Computed values

Q: What does DFT (PBE) give for GaCl3 in C2/m?
A: The cell volume (Z = 4) is 603.2 Å³ and the volume per atom is 37.70 Å³.

Q: What does DFT (PBE) give for Ba₂GaFeO₄F₂ in I4/mmm, no. 139?
A: The cell volume (20 atoms) is 273.8 Å³ and the volume per atom is 13.69 Å³.

Task: estimate the r2SCAN meta-GGA result for Mn2Pt5Ge in Pbam.
Answer: cell volume (16 atoms) 239.2 Å³ and volume per atom 14.95 Å³

Task: estimate the r2SCAN meta-GGA result for Ti₁₂Al₃Ge in Pmmm, no. 47.
Answer: cell volume (Z = 1) 265.9 Å³

Q: What does r2SCAN+rVV10 give for dolomite CaMg(CO₃)₂ in R3̄, no. 148?
A: The cell volume (hexagonal axes, Z = 3) is 315.3 Å³ and the volume per atom is 10.51 Å³.

Task: estimate the HSE06 hybrid DFT result for Cu2ZnGeTe2S2 in C2.
Answer: cell volume (16 atoms) 365.4 Å³

Q: What does r2SCAN meta-GGA give for Li2Ag2GeS4 in Ccce?
A: The cell volume is 842.0 Å³ and the number of atoms in the cell is 36.

Task: estimate the r2SCAN meta-GGA result for Y₃As₂Te in I4/mmm, no. 139.
Answer: cell volume 314.3 Å³, number of formula units Z 2 and volume per atom 26.19 Å³